- Ti<sub>2</sub>HfCN<sub>2</sub> [P-3m1]: BLYP unit cell volume (Z = 1) 66.09 Å³, volume per atom 11.02 Å³
- PdBe<sub>4</sub>Zn [P6<sub>3</sub>mc]: r2SCAN unit cell volume 232.8 Å³, number of atoms in the cell 24
- Sr<sub>4</sub>Nb<sub>3</sub>O<sub>10</sub> [I4/mmm]: r2SCAN unit cell volume (Z = 2) 467.5 Å³
- Co4AgTi5 [P4/mmm]: PET-OMat-S (machine-learned potential) unit cell volume (10 atoms) 140.6 Å³
- ordered Hf<sub>0.5</sub>Zr<sub>0.25</sub>Ti<sub>0.25</sub>SSe [P1]: LDA unit cell volume 256.3 Å³, number of atoms in the cell 12
- SnTi<sub>3</sub>CGe<sub>3</sub> [P3m1]: rMS-RPBEl unit cell volume (Z = 1) 149.1 Å³
- Ba<sub>2</sub>CuO<sub>3</sub> [Immm]: r2SCAN unit cell volume 204.2 Å³, number of atoms in the cell 12
- Zr<sub>12</sub>Al<sub>5</sub>InN<sub>6</sub> [P-62m]: r2SCAN unit cell volume (Z = 1) 397.9 Å³
- ZnHfO<sub>3</sub> [Pnma]: optB88-vdW unit cell volume 230.6 Å³, number of atoms in the cell 20
- AgMnNbO4 [P4122]: PBE+U unit cell volume (Z = 4) 381.4 Å³
- Tl<sub>4</sub>TiSnO<sub>6</sub> [P-1]: r2SCAN+U unit cell volume 409.4 Å³, number of atoms in the cell 24
- ZrVF<sub>6</sub> [Imma]: r2SCAN+U unit cell volume (Z = 4) 673.3 Å³